Formula  Symmetry  Theory  Result
La2CoCu3As4  P-4m2  r²SCAN  E_hull 114 meV atom⁻¹; cohesive energy E_c 4.28 eV/atom; electronic density of states at the Fermi level N(E_F) 0.36 per eV per atom; bare electronic specific heat coefficient γ 8.4 mJ/(mol K²); density 7.58 g/cm3
CoCr8  I4/mmm  PBEsol+DMFT  electronic specific-heat coefficient γ 49.581 mJ/(mol K²)
Sc2Ru5Si3  P4/mbm  r²SCAN  E_hull 0.0 meV atom⁻¹; cohesive energy E_c 6.14 eV/atom; electronic density of states at the Fermi level N(E_F) 0.47 per eV per atom; bare electronic specific heat coefficient γ 11.0 mJ/(mol K²); density 7.80 g/cm3
AuAgHf  P4/mmm  r²SCAN  E_hull 82 meV atom⁻¹; cohesive energy E_c 4.53 eV/atom; electronic density of states at the Fermi level N(E_F) 0.32 per eV per atom; bare electronic specific heat coefficient γ 2.25 mJ/(mol K²); density 14.58 g/cm3; formation energy per atom including spin-orbit coupling -0.327 eV/atom
CoLiN  Pmn21  PBEsol+DMFT  electronic specific-heat coefficient γ 5.775 mJ/(mol K²)
Mg2NiPd  Fm-3m  r²SCAN  frequency of the lowest Γ-point optical mode (negative values denote imaginary frequencies) 133.8 cm^-1; average linear CTE at 300 K 14.93 ppm/°C; mean Gruneisen parameter ⟨γ⟩ (300 K) 1.746; constant-pressure heat capacity at 300 K 95.04 J/(mol K); absolute entropy at 298.15 K 122.20 J/(mol K)
CoCaF6  R-3  r2SCAN+U  C_V at 50 K 34.4 J/(mol K); C_V at 100 K 75.2 J/(mol K); C_V at 200 K 132.8 J/(mol K); C_V at 298 K 160.8 J/(mol K); C_V at 600 K 188.0 J/(mol K); C_V at 1000 K 195.2 J/(mol K)
CoZr4P  P4/mcc  r²SCAN  E_hull 117 meV atom⁻¹; cohesive energy E_c 5.76 eV/atom; electronic density of states at the Fermi level N(E_F) 0.88 per eV per atom; bare electronic specific heat coefficient γ 12.42 mJ/(mol K²); density 6.78 g/cm3